Computed values

formula, symmetry, method, result
PdMn2Nb3, "I4_1/amd, No. 141", r²SCAN, volume of the conventional unit cell (48 atoms) 784.3 Å³; volume per atom 16.34 Å³
MgBaF4, "Cmc2_1, No. 36", "PBEsol, at 300 K with vibrations, on the crystal relaxed again in that", unit cell volume 354.2 Å³; number of formula units Z 4
tetragonal YOCl, "P4/nmm, No. 129", GGA-PBE, unit-cell volume (6 atoms) 103.3 Å³
RhBiSr2O6, "P2_1/c, No. 14", r²SCAN, volume of the unit cell (20 atoms) 269.6 Å³
Hf2SiC, P63/mmc, MACE-MPA-0 (machine-learned potential), unit cell volume (Z = 2) 124.8 Å³
Al2Ni2Cu3Ag, "Pmm2, No. 25", r²SCAN, volume of the unit cell (Z = 1) 99.66 Å³
PbAu5, "R32, No. 155", GGA-PBEsol, "volume of the conventional unit cell (hexagonal axes, Z = 3) 333.6 Å³; volume per atom 18.53 Å³"
In3Au2, "P-3m1, No. 164", r²SCAN, cell volume 116.2 Å³; number of atoms in the cell 5; volume per atom 23.24 Å³